Sc2HfGa9 [P4/mmm]
functional: r²SCAN
volume of the unit cell: 202.4 Å³
number of formula units Z: 1

monoclinic Co3 Ta1 W1 [Cc]
functional: PET-OMat-S (machine-learned potential)
volume of the unit cell: 260.7 Å³
number of atoms in the cell: 20
volume per atom: 13.03 Å³

tetragonal Ni1 Pd1 Sn2 Sr1 [I-4m2]
functional: r²SCAN
volume of the unit cell: 228.0 Å³
number of formula units Z: 2

rhombohedral C2 Nb1 Si1 [R3m]
functional: r²SCAN
volume of the unit cell (hexagonal axes): 147.5 Å³
number of atoms in the cell: 12

SrCu2O2 [I41/amd]
functional: HSE
volume of the unit cell: 297.2 Å³
number of atoms in the cell: 20
volume per atom: 14.86 Å³

rhombohedral B1 La2 Ni1 Pt6 [R-3m]
functional: r²SCAN
volume of the unit cell (hexagonal axes, 30 atoms): 543.9 Å³

monoclinic As2 F12 S4 [C2/m]
functional: r²SCAN
volume of the unit cell: 589.7 Å³
number of formula units Z: 2
volume per atom: 16.38 Å³

lutetium nickelate perovskite [P21/c]
functional: HSE
volume of the unit cell: 205.6 Å³
number of formula units Z: 4
volume per atom: 10.28 Å³

TiGe [F-43m]
functional: revTPSS
volume of the unit cell: 194.0 Å³
number of atoms in the cell: 8
volume per atom: 24.25 Å³

tetragonal Si2 Ta1 Zn1 [P4/mmm]
functional: PET-OMAD-S (machine-learned potential)
volume of the unit cell (4 atoms): 57.56 Å³
volume per atom: 14.39 Å³

niobium tin carbide MAX phase
functional: r²SCAN
volume of the unit cell: 127.3 Å³
number of atoms in the cell: 8
volume per atom: 15.91 Å³

VIr5 [P4/mmm]
functional: TM
volume of the unit cell: 83.49 Å³
number of formula units Z: 1
volume per atom: 13.91 Å³

monoclinic Ir8 Pt1 [C2/m]
functional: GGA-PBEsol
volume of the unit cell: 254.8 Å³
number of atoms in the cell: 18
volume per atom: 14.15 Å³

zinc-blende InP [F-43m]
functional: optB86b-vdW
volume of the unit cell: 207.4 Å³
number of atoms in the cell: 8

ScPd6Te [P4/mmm]
functional: DFT-LDA
volume of the unit cell (8 atoms): 123.1 Å³
volume per atom: 15.38 Å³

SrAg2O3 [Pmmn]
functional: r²SCAN
volume of the unit cell: 184.3 Å³
number of formula units Z: 2
volume per atom: 15.36 Å³

monoclinic C16H9NO6 [Pc]
functional: r2SCAN+rVV10
volume of the unit cell (64 atoms): 625.3 Å³

orthorhombic Hf1 Si4 W1 [Cmmm]
functional: GGA-PBEsol
volume of the unit cell: 173.8 Å³
number of atoms in the cell: 12
volume per atom: 14.49 Å³

cubic Ag1 Au1 Sn1 [F-43m]
functional: revTPSS
volume of the unit cell (Z = 4): 261.6 Å³
volume per atom: 21.80 Å³

hexagonal Co1 Fe3 Nb2 [P63/mmc]
functional: r²SCAN
volume of the unit cell: 163.1 Å³
number of formula units Z: 2

orthorhombic UO3 (uranium trioxide) [P212121]
functional: r²SCAN
volume of the unit cell: 215.9 Å³
number of atoms in the cell: 16
volume per atom: 13.49 Å³

K2Mo2O7 [P-1]
functional: GGA-PBEsol
volume of the unit cell: 348.3 Å³
number of atoms in the cell: 22
volume per atom: 15.83 Å³

trigonal Se (selenium) [P3121]
functional: PET-OMAD-S+D3(BJ) (machine-learned potential)
volume of the unit cell: 67.21 Å³
number of atoms in the cell: 3

hexagonal Mo1 N4 Nb3 [P-6m2]
functional: GGA-PBEsol
volume of the unit cell: 82.12 Å³
number of atoms in the cell: 8

trigonal O12 Pb1 Sn1 W2 Zn2 [P-3]
functional: GGA-PBEsol
volume of the unit cell (Z = 1): 208.4 Å³

orthorhombic ZnTa2O6 (zinc tantalate) [Imm2]
functional: HSE
volume of the unit cell: 217.0 Å³
number of formula units Z: 2

tetragonal Al1 In1 Pd4 Pt2 [I4/mmm]
functional: SevenNet-0 (machine-learned potential)
volume of the unit cell: 253.3 Å³
number of formula units Z: 2
volume per atom: 15.83 Å³

4Hc-tantalum diselenide [P63mc]
functional: PBE+D3(BJ)
volume of the unit cell (Z = 4): 252.5 Å³

rhombohedral Pt1 Rh1 [R-3m]
functional: PET-OMat-S (machine-learned potential)
volume of the unit cell (hexagonal axes): 88.95 Å³
number of formula units Z: 3

antifluorite Li2Te [Fm-3m]
functional: HSE
volume of the unit cell: 272.3 Å³
number of formula units Z: 4
volume per atom: 22.69 Å³

marcasite-type RuAs2 [Pnnm]
functional: DFT-LDA
volume of the unit cell (Z = 2): 97.48 Å³

tetragonal Hf2 Si2 Ta1 [P4/mbm]
functional: PET-OMat-S (machine-learned potential)
volume of the unit cell (Z = 2): 172.9 Å³